Within DFT (PBEsol), BiO2 (C2/c) (-3% biaxial strain in the (100) plane) is found to have an average in-plane stress (tensile positive) of -5.391 GPa.